compound, symmetry, system, theory, remark, result
C₁₇H₁₇N₃O₂, "Pc, monoclinic", -, r²SCAN+rVV10, -, mean electron effective mass 4.20 m_e
intermetallic VCuAu₂, "P4/mmm, tetragonal", -, DFT (r2SCAN), -, quadrupole coupling size (Cu) 6.39 MHz; highest NQR line (Cu) 3.19 MHz
Sr₂CrF₈ (strontium chromium fluoride), "C2/m, monoclinic", -, r²SCAN+U, -, gap slope with pressure -4.4 meV/GPa; theoretical gap slope with log volume 0.27 eV; theoretical least direct gap slope with log volume 0.25 eV; log moment slope with log volume 0.07; hydrostatic bulk modulus 62.1 GPa
Rh₂B (rhodium boride), "Pnma, orthorhombic", "(100) facet, outermost layer B, subsurface Rh", DFT (r2SCAN), -, work function 5.08 eV
Sr4LaMn5O15, C2/m, -, r²SCAN+U, -, elastic constant (C44) 117 GPa; elastic constant (C55) 123 GPa; elastic constant (C66) 125 GPa; elastic constant (C15) 2.8 GPa; elastic constant (C25) -6.5 GPa; elastic constant (C35) -8.9 GPa
Hf3NbFe8, R3m, -, DFT (r2SCAN), -, "electrons per atom (filled shells, Hf 5d) 3.2; band centre from the Fermi level (filled shells, Hf 5d) -2.51 eV; electrons per atom (filled shells, Nb 4d) 4.3; band centre from the Fermi level (filled shells, Nb 4d) -2.56 eV; electrons per atom (filled shells, Fe 3d) 6.7; band centre from the Fermi level (filled shells, Fe 3d) -2.62 eV"
AlNbMoO₇ (aluminum niobium molybdenum oxide), "P3̄m1, trigonal", -, r²SCAN+rVV10, -, volume 13.5 Å³/atom
Bi₅Ir₂O₁₂ (bismuth iridium oxide), "C2/m, monoclinic", -, DFT (r2SCAN), has imaginary modes, most imaginary phonon frequency -73 cm-1
Ga₂GeS, "I4̄2d, tetragonal", -, hybrid DFT (HSE06), -, theoretical band gap 1.65 eV
BiAlSe (bismuth aluminum selenide), "P2₁/m, monoclinic", -, r²SCAN+rVV10, -, "rms displacement at 298 K (Se, a) 0.128 Å; rms displacement at 298 K (Se, b) 0.110 Å; rms displacement at 298 K (Se, c) 0.156 Å"
intermetallic Zr₂FeAl₃, "P6₃/mmc, hexagonal", -, GAM, not the ground state, density of states within about 0.4 eV of the Fermi level 0.947 states/eV per atom; spin polarisation near the Fermi level -10.58 %; largest spin moment on one atom 2.255 μB
Sc(TeO₃)F, "Pnna, orthorhombic", -, DFT (r2SCAN), -, electron Frohlich coupling 4.00; electron polaron binding 270 meV; hole Frohlich coupling 5.62; mean longitudinal polar phonon 63 meV
Zr₃GeO₈, "P4̄3m, cubic", -, DFT (PBEsol), -, static dielectric constant 21.1
Rb₂ThF₆ (rubidium thorium fluoride), "P6̄2m, hexagonal", -, DFT (r2SCAN), -, "electrons per atom (filled shells, Rb 4p) 6.0; band centre from the valence band top (filled shells, Rb 4p) -6.55 eV; electrons per atom (filled shells, Th 6d) 1.1; band centre from the valence band top (filled shells, Th 6d) -2.12 eV; electrons per atom (filled shells, Th 5f) 0.5; band centre from the valence band top (filled shells, Th 5f) -1.28 eV"
intermetallic PtAu₃, "C2/m, monoclinic", +2.4% (001) biaxial strain, optB88-vdW, -, "mean Fermi velocity 7.948 10⁵ m/s; energy relative to the unstrained cell 5.603 meV/atom; mean in-plane stress, positive in tension 1.893 GPa"
Ca₂Cu₃O₅ (calcium copper oxide), "Cmmm, orthorhombic", -, DFT (r2SCAN), -, mean linear thermal expansion at 300 K 13.2 ppm/K; fully quasi harmonic thermal expansion at 300 K 14.0 ppm/K; mean Gruneisen parameter at 300 K 1.47; thermal pressure at 300 K 4.3 MPa/K; zero point swelling 0.91 % of volume; volume at 300 K 11.93 Å³/atom